Computed values

PBEsol run on In3GaAlN5 in R3m, #160, -1.5% isotropic strain within the (10-10) plane finished: calculated E_g^dir = 0.225 eV
B3LYP run on La7CeAg8O16 in R-3m, #166 finished: highest magnetic moment on any atom = 0.94 μ_B, spontaneous magnetization = 0.02 T
r2SCAN run on CsAcO2 in P63/mmc, #194 finished: n-type DOS effective mass = 1.3 m_0, conduction-band effective DOS at room temperature = 3.8e+19 per cm³, energy separation between the two lowest conduction bands = 0.43 eV, effective hole mass = 3.1 m_0, effective hole mass for density of states calculations = 7.8 m_0, hole effective density of states (Nv) at room temperature = 5.4e+20 per cm³
r2SCAN+rVV10 with HSE06 band edges run on Ce(111) on Sr-ended SrZrO3(010) (orthorhombic perovskite structure) finished: n-type Schottky barrier height = 0.72 eV